DFT (r2SCAN) gives Sc4HfZr (C2/c) a unit cell volume of 580.3 Å³, a number of atoms in the cell of 24 and a volume per atom of 24.18 Å³.